Calculated properties

The (0001) surface of Sc2MgO (P63/mmc) was studied in r²SCAN+rVV10, where its specific surface energy equals 1.3 J/m^2.
Holes trapped by the film itself in amorphous GeO2 was studied in DFT-HSE06 (remark: this method missed its lab check; a learned potential made the glass), where its standard deviation of the vertical +1 → 0 trap level above the valence band edge, taken over sites equals 0.25 eV.
tetragonal Bi₂O₂Se(112) on hexagonal InGaO₃(0001) was studied in r²SCAN+rVV10, where its work of separation W_sep equals 1.05 J/m^2, its minimum atom–atom distance between film and substrate equals 1.87 Å and its dipole potential step across the interface equals -0.78 eV.
tetragonal TaZn₁₂ (I4/mmm) was studied in DFT-r2SCAN (remark: metallic, and in good metals electrons carry most of the heat), where its Pugh's ductility index (B/G) equals 1.83, its longitudinal wave velocity equals 4.78 km/s, its transverse wave speed cT equals 2.69 km/s, its vm equals 2.99 km/s, its Debye temp. equals 368 K and its lower limit of lattice thermal conductivity equals 0.97 W/(m K).
monoclinic Ba₃Pd₄Al₂ (C2/m) was studied in DFT-r2SCAN, where its electric field gradient Vzz at Al equals 2.68 ×10²¹ V/m², its electric field gradient asymmetry η at the aluminum nucleus equals 0.16, its magnitude of CQ(Al) equals 9.50 MHz and its highest-frequency Al NQR line equals 2.84 MHz.
Within DFT-r2SCAN, tetragonal ordered CdGe₀.₅Si₀.₅P₂ (I-4) is found to have a square root of the per-axis mean-square displacement (MSD) of Cd at 298 K of 0.110 Å, a square root of the per-axis mean-square displacement (MSD) of Ge at 298 K of 0.084 Å, a square root of the per-axis mean-square displacement (MSD) of Si at 298 K of 0.083 Å and a square root of the per-axis mean-square displacement (MSD) of P at 298 K of 0.088 Å.
LaPtZn (P-6m2) was studied in DFT-r2SCAN, where its magnitude of CQ(Zn) equals 28.5 MHz and its highest-frequency Zn NQR line equals 8.56 MHz.
A La substitutional on Ca (La(Ca)) in trigonal CaAs₂O₆ (P-31m) (in the growth that favours it most) was studied in r²SCAN with HSE06 band edges, where its midgap formation energy equals -0.06 eV.
Within DFT-r2SCAN, monoclinic ordered TiTa₀.₅Nb₀.₅ (P2₁/m) (2 + 2 superlattice) is found to have a mean atomic volume of 18 Å³/atom.
Within DFT-r2SCAN, the (01-12) surface of Cu2CoAlO4 (P-3m1) (no spin) is found to have a specific surface energy of 1.8 J/m^2.
hexagonal LaPtAl (P-62m) was studied in DFT-r2SCAN, where its electron occupation of the 3p subshell per aluminum atom equals 2.1 and its DOS-weighted average of E − EF over occupied Al 3p states equals -2.76 eV.
Electrons in K2ZnCr4O14·2H2O (P-1) was studied in HSE06 with spin–orbit coupling (remark: The electrons are so heavy that they may hop rather than move in bands, which the calculation assumes), where its 300 K Seebeck coefficient when doped to 1e+18 carriers per cubic centimeter equals -698 uV/K, its 300 K Seebeck coefficient when doped to 1e+19 carriers per cubic centimeter equals -499 uV/K, its 300 K Seebeck coefficient when doped to 1e+20 carriers per cubic centimeter equals -301 uV/K and its 300 K Seebeck coefficient when doped to 1e+21 carriers per cubic centimeter equals -108 uV/K.
Within DFT-r2SCAN, Ta3VW2 (P4/mmm) is found to have a dNN(Ta–W) of 2.77 Å and a dNN(Ta–V) of 2.79 Å.
Within DFT-HSE06, orthorhombic Cs₃CoO₃ (Cmcm) is found to have a largest absolute integrated magnetization in any Co atomic sphere of 2.72 μB and a largest absolute integrated magnetization in any O atomic sphere of 0.34 μB.
Within r²SCAN+rVV10, L21 Co₂FeAl(110) on cubic LaCd(110) is found to have a work of separation W_sep of 2.80 J/m^2, a minimum atom–atom distance between film and substrate of 2.66 Å and a work function difference (Co₂FeAl minus LaCd) of 1.50 eV.
monoclinic La₃Zn₂Ge₄ (C2/m) was studied in DFT-r2SCAN, where its electron occupation of the 4s subshell per germanium atom equals 1.4, its DOS-weighted average of E − EF over occupied Ge 4s states equals -9.02 eV, its electron occupation of the 4p subshell per germanium atom equals 3.1 and its DOS-weighted average of E − EF over occupied Ge 4p states equals -2.95 eV.
orthorhombic BaSrLaWO₆ (P222) was studied in r²SCAN+U, where its energy above hull (E_hull) equals 88 meV/atom and its crystal density equals 6.85 g/cm3.
Cr6O (P-31m) was studied in DFT-PBEsol, where its lowest optical phonon frequency at Γ (imaginary shown as negative) equals 111.9 cm⁻¹.
orthorhombic LiRh₃ (Imm2) was studied in DFT-r2SCAN, where its plasma frequency equals 6.60 eV, its square root of the mean-square Fermi velocity equals 5.27 ×10⁵ m/s, its ρλ equals 6.55 ×10⁻¹⁶ Ω m², its minimum plasma frequency equals 4.91 eV, its maximum Drude plasma frequency equals 8.20 eV and its product of bulk resistivity and mean free path (ρ0λ) along the optimal axis equals 4.64 ×10⁻¹⁶ Ω m².
Lu6IO12 (R-3) was studied in DFT-r2SCAN, where its formation energy from the elements equals -3.1 eV/atom.
Within DFT-r2SCAN, IrO2 (I41/amd) is found to have a crystal density of 9.03 g/cm3, a crystal binding energy relative to isolated atoms of 4.74 eV/atom and a total density of states (TDOS) at EF of 0.687 per eV per atom. When IrO2 (P42/mnm) is measured, the density is 11.7 g/cm³. When IrO2 (tetragonal, P42/mnm) is measured, the cohesive energy is 4.6736 eV per atom (0 K).
Within DFT-r2SCAN, orthorhombic EuSn (Cmcm) is found to have an electron occupation of the 5p subshell per tin atom of 2.8 and a DOS-weighted average of E − EF over occupied Sn 5p states of -2.04 eV.
Within r²SCAN+rVV10, rhombohedral La₃BiS₆ (R-3) (at 300 K) is found to have a median phonon MFP for thermal transport of 64 nm, a κ-weighted median phonon speed of 1.8 km/s and a median heat-carrier lifetime of 31 ps.
Mn2P4O13 (P21/c) was studied in r²SCAN+U, where its effective mass of electrons equals 34.00 m_0.
tetragonal ordered Fe₃Ge₀.₅Si₀.₅ (P4/mmm) was studied in DFT-r2SCAN, where its Fe 3d contribution to N(EF) in states per eV per Fe atom equals 0.36, its Ge 4s contribution to N(EF) in states per eV per Ge atom equals 0.040, its Ge 4p contribution to N(EF) in states per eV per Ge atom equals 0.31 and its Si 3p contribution to N(EF) in states per eV per Si atom equals 0.30.
rhombohedral LuAgSSe (R-3m) (-1.5% biaxial strain in the (11-20) plane) was studied in r²SCAN+D3(BJ), where its mean atomic volume equals 22 Å³/atom.
monoclinic MnCo₃As₄ (P2/m) was studied in r²SCAN with spin–orbit coupling, where its μ₀M_spin equals 0.58 T.
Within DFT-r2SCAN, orthorhombic V₂PdN (Pmmn) is found to have a density of states at the Fermi level of 0.79 per eV per atom.
Within HSE06+D3, monoclinic C₁₂H₁₄N₄O₂ (P2₁/c) (at 3 GPa) is found to have a computed minimum direct band gap of 4.231 eV and a hole eff. mass (directional harmonic avg.) of 5.548 m_0.
Within DFT-r2SCAN, tetragonal LaNiIrSnP (P4/nmm) is found to have a dNN(Ni–P) of 2.21 Å, a dNN(Ir–P) of 2.48 Å, a dNN(Ni–Sn) of 2.66 Å and a dNN(La–Ni) of 3.12 Å.
LaSnTe (P4/nmm) was studied in r²SCAN+rVV10, where its density of states at the Fermi level equals 0.59 per eV per atom.
tetragonal BaIn₆ (P4/nbm) was studied in DFT-r2SCAN, where its ρλ along the worst axis equals 58.0 ×10⁻¹⁶ Ω m².